r²SCAN run on Fe5 Rh1 (Cmmm) finished: saturation magnetic polarisation Js = 2.34 T, spin polarization at the Fermi level = -53 %
GGA-PBEsol run on C1 N1 Ta2 Ti2 (Imm2) (remark: without LO-TO splitting) finished: highest-frequency Γ mode without LO–TO splitting = 718 cm-1
HSE06 + spin-orbit coupling run on Co1 P1 Zr1 (Pnma) finished: undoped conductivity σ divided by scattering time τ at 300 K = 21 ×10¹⁸ per Ω m s, undoped conductivity σ divided by scattering time τ at 600 K = 26 ×10¹⁸ per Ω m s, undoped conductivity σ divided by scattering time τ at 900 K = 34 ×10¹⁸ per Ω m s
r2SCAN+rVV10 run on Hf1 K2 Te3 (C2/m) finished: mean atomic volume = 34.4 Å³ per atom